At the r²SCAN+rVV10 level, KIr4Al3Ge (space group #129) shows a unit cell volume (Z = 2) of 301.7 Å³.